DFT-r2SCAN predicts that TiWO4 (I-4m2) has a cell volume V of 131.1 Å³ and a number of formula units Z of 2.

r2SCAN+rVV10 predicts that K2GeSeTe (P21/m) has a unit cell volume (Z = 2) of 353.0 Å³.

SevenNet-0 (machine-learned potential) gives Os4TlCsO12 (I-4m2) (remark: doubtful) a cell volume of 539.4 Å³ and a number of formula units Z of 2.

DFT-r2SCAN predicts that Cu3IrY4 (Im-3m) has a unit cell volume of 327.2 Å³ and a number of formula units Z of 2.

WC predicts that MgCdSe2 (P-4m2) has a volume of the unit cell (4 atoms) of 108.1 Å³ and a volume per atom of 27.03 Å³.

r2SCAN+U gives Ce2SCl4 (C2/c) a unit-cell volume of 726.3 Å³ and a number of formula units Z of 4.

r2SCAN+U gives Ba7Ca2Mn3Nb2O20 (R-3m) a conventional cell volume (hexagonal axes) of 1570 Å³ and a number of atoms in the cell of 102.

r2SCAN+D4 gives HSF (P21) a unit cell volume of 73.56 Å³ and a number of atoms in the cell of 6.

DFT-PBE predicts that TlAlF4 (I4/mcm) has a cell volume (Z = 4) of 351.8 Å³ and a volume per atom of 14.66 Å³.

PET-MAD-S 1.6 (machine-learned potential) predicts that AlIn2N3 (P3m1) has a volume of the unit cell of 165.5 Å³, a number of atoms in the cell of 12 and a volume per atom of 13.79 Å³.

PET-MAD-S 1.6 (machine-learned potential) predicts that MgBeCd2Te4 (P3m1) has a unit cell volume of 253.1 Å³ and a number of formula units Z of 1.

DFT-PBEsol predicts that AuCsC2N2 (R-3) has a volume of the conventional unit cell (hexagonal axes) of 1535 Å³ and a number of formula units Z of 9.

DFT-PBEsol gives In2CaSi2 (C2/m) a unit cell volume of 236.5 Å³, a number of formula units Z of 2 and a volume per atom of 23.65 Å³.

rev-vdW-DF2 predicts that PbCaBa (Pnma) has a conventional cell volume (12 atoms) of 456.7 Å³.

DFT-PBEsol predicts that CdCu2SiTe4 (Aem2) has a unit cell volume (32 atoms) of 880.1 Å³.

DFT-r2SCAN gives Ti9Hf6RbC12O6 (P-31m) a cell volume V of 438.6 Å³ and a number of atoms in the cell of 34.

r2SCAN+rVV10 gives half-Heusler HfCoSb (F-43m) a unit cell volume (Z = 4) of 217.0 Å³.

DFT-r2SCAN predicts that NiCo3 (P4/mmm) has a volume of the unit cell (4 atoms) of 42.91 Å³.

DFT-PBEsol gives ZrVN2 (R-3m) a cell volume (hexagonal axes) of 121.4 Å³ and a number of atoms in the cell of 12.

r2SCAN+D3(BJ) gives ordered Cd0.5Zn0.5S (Pmn21) a cell volume V of 175.4 Å³, a number of atoms in the cell of 8 and a volume per atom of 21.92 Å³.

DFT-HSE06 predicts that Sr4Ag (Pm-3m) has a volume of the unit cell (5 atoms) of 255.0 Å³.

PET-MAD-S 1.6 (machine-learned potential) gives GaIn4P4As (I-4m2) a unit cell volume of 501.3 Å³, a number of atoms in the cell of 20 and a volume per atom of 25.06 Å³.

DFT-r2SCAN gives SrRu2Ga2 (I4/mmm) a conventional cell volume of 191.8 Å³ and a number of formula units Z of 2.

DFT-r2SCAN gives Cr2Sc2C3 (C2/m) a unit cell volume of 165.9 Å³, a number of formula units Z of 2 and a volume per atom of 11.85 Å³.